Calculated properties

| Crystal | Symmetry | Case | Method | Remark | Result | expt. |
|---|---|---|---|---|---|---|
| In<sub>2</sub>AuCa<sub>8</sub> | C2/m | - | DFT-r2SCAN | - | reflectivity at 450 nm 54 %; reflectivity at 550 nm 55 %; reflectivity at 633 nm 59 %; reflectivity at 650 nm 61 % | - |
| Y<sub>2</sub>La<sub>4</sub>Ca | R-3m | - | DFT-r2SCAN | - | compression modulus 25 GPa | - |
| Pb<sub>8</sub>Li<sub>6</sub>NaCl<sub>24</sub> | C2 | - | HSEsol | - | heat of formation -1.41 eV per atom | - |
| Y3SbO7 | Cmcm | - | DFT-r2SCAN | - | mean Bader charge on yttrium atoms 2.26 e; mean Bader charge on antimony atoms 3.09 e; mean Bader charge on oxygen atoms -1.41 e | - |
| rock-salt AgCl | Fm-3m | - | DFT-r2SCAN | - | calculated energy band gap 1.48 eV | band gap 3.2 eV (rock-salt, 300 K, indirect) |
| In<sub>6</sub>MgSc<sub>5</sub> | Immm | - | DFT-r2SCAN | metallic, and in good metals electrons carry most of the heat | Pugh's ratio B/G 1.67; longitudinal acoustic velocity 4.61 km/s; sound velocity v<sub>T</sub> (shear mode) 2.66 km/s; mean sound velocity v<sub>m</sub> 2.95 km/s; Debye temperature θ<sub>D</sub> 313 K; lower limit of lattice thermal conductivity 0.70 W/(m·K) | - |
| ordered Hg<sub>0.5</sub>Zn<sub>0.5</sub>S | Cm | S self-interstitial (S<sub>i</sub>) | r2SCAN with HSE06 band edges | further charges may be stable | (2+/0) thermodynamic transition level above the valence band edge 0.69 eV; (2+/0) thermodynamic transition level below the conduction band edge 0.83 eV | - |
| AuPtCaGe<sub>2</sub> | P4/nmm | - | DFT-r2SCAN | - | average Bader volume per Ca atom 14.0 Å3; average Bader volume per Pt atom 25.5 Å3; average Bader volume per Au atom 23.7 Å3; average Bader volume per Ge atom 17.4 Å3 | - |
| Zr3O3N2 | Cm | N vacancy, site 2a at 0.56 0 0.36 | r2SCAN with HSE06 band edges | further charges may be stable | no. of unpaired e⁻ (charge +3) 0.00; no. of unpaired e⁻ (charge +2) 1; no. of unpaired e⁻ (charge +1) 0.00 | - |
| ordered CuAlSe<sub>0.5</sub>S<sub>1.5</sub> | C2 | free carriers (electrons) | HSE06 with spin–orbit coupling | - | thermopower S with 1e+18 carriers/cm³ at 600 K -446 μV/K; thermopower S with 1e+19 carriers/cm³ at 600 K -261 μV/K; thermopower S with 1e+20 carriers/cm³ at 600 K -134 μV/K | - |
| Pt<sub>3</sub>Y<sub>2</sub>Si<sub>2</sub> | Pbam | - | DFT-r2SCAN | - | density of states at the Fermi level with spin-orbit coupling 0.23 per eV per atom; spin-orbit-corrected cohesive energy E<sub>coh</sub> 5.98 eV per atom | - |
| K2NaInP2 | Ibam | holes | HSE06 with spin–orbit coupling | - | (PF/τ)_max (300 K) 9.3 ×10¹⁰ W/(m K² s); (PF/τ)_max (600 K) 21 ×10¹⁰ W/(m K² s); (PF/τ)_max (900 K) 27 ×10¹⁰ W/(m K² s) | - |